We ran r²SCAN on Ca2RuSi2 (C2/m) and found that its volume of the conventional unit cell (20 atoms) is 415.2 Å³.
We ran r²SCAN on Mn₃As₇ (Im3̄m) and found that its volume of the conventional unit cell (Z = 4) is 638.0 Å³.
We ran SevenNet-l3i5 (machine-learned potential) on wurtzite InAs and found that its volume of the conventional unit cell (4 atoms) is 118.2 Å³ and its volume per atom is 29.55 Å³.
We ran HSE06+D3 on InZnCsAs₂ (C2/m) and found that its volume of the conventional unit cell (Z = 4) is 534.4 Å³ and its volume per atom is 26.72 Å³.
When SnSiGe5C (Cm) is calculated with BEEF-vdW, the volume of the conventional unit cell is 346.0 Å³ and the number of formula units Z is 2.
We ran r²SCAN on TlNbS3 (Pnma) and found that its volume of the conventional unit cell is 471.2 Å³ and its number of formula units Z is 4.
When InScSe₃ (Cmc2₁) is calculated with r²SCAN+rVV10, the volume of the conventional unit cell (Z = 4) is 510.8 Å³ and the volume per atom is 25.54 Å³.
When Cd2SeTe (R3m) is calculated with bond-order (force field), the volume of the conventional unit cell (hexagonal axes) is 367.9 Å³, the number of formula units Z is 3 and the volume per atom is 30.66 Å³.